Calculated properties

Within r2SCAN+D3(BJ), Rh2PdSn (I4/mmm) is found to have a ρλ figure of merit for basal-plane transport of 8.456 10⁻¹⁶ Ω m² and a c-axis resistivity–mean free path product of 7.477 10⁻¹⁶ Ω m².
SrLa2AlO (P4/mmm) was studied in PBEsol, where its ρλ figure of merit for basal-plane transport equals 20.55 10⁻¹⁶ Ω m², its c-axis resistivity–mean free path product equals 26.51 10⁻¹⁶ Ω m², its Poisson's ratio νH in the Hill approximation equals 0.239, its longitudinal sound speed in the polycrystalline material equals 4.609 km/s, its polycrystalline transverse sound velocity equals 2.700 km/s and its Debye temperature from elastic constants equals 304.6 K.